Computed values

B2Al2NAsP2 (C2); HISS; unit-cell volume: 216.1 Å³; number of formula units Z: 2; volume per atom: 13.50 Å³
cesium rhenium chloride CsReCl4 (Ama2); r²SCAN+rVV10; unit-cell volume: 2076 Å³; number of formula units Z: 12
willemite-II Si3N4 (I-43d); r2SCAN; unit-cell volume (Z = 4): 267.4 Å³; volume per atom: 9.550 Å³
ReWS3Te (P3m1); optB86b-vdW; unit-cell volume (Z = 1): 115.8 Å³
zirconium tantalum nitride Zr3TaN (Pm-3m); r²SCAN+SOC; unit-cell volume: 90.70 Å³; number of atoms in the cell: 5
layered LiCoO2 (R-3m); PBEsol; unit-cell volume (hexagonal axes, Z = 3): 94.77 Å³; volume per atom: 7.898 Å³
intermetallic Zr5Co (P4/mmm); r2SCAN; unit-cell volume (Z = 1): 124.1 Å³
L10 ZnPd; r2SCAN; unit-cell volume (Z = 1): 27.90 Å³
cesium manganese bromide Cs2MnBr6 (Fm-3m); r2SCAN; unit-cell volume: 1242 Å³; number of formula units Z: 4
platinum cobalt silicide PtCoSi4 (R-3m); PBE; unit-cell volume (hexagonal axes, Z = 3): 260.9 Å³
lithium europium mercury germanide Li4Eu7Hg4Ge10 (Cmmm); PBE+U; unit-cell volume: 1184 Å³; number of formula units Z: 2
yttrium magnesium hydride Y3MgH5 (P4/nmm); PBE; unit-cell volume: 255.2 Å³; number of atoms in the cell: 18; volume per atom: 14.18 Å³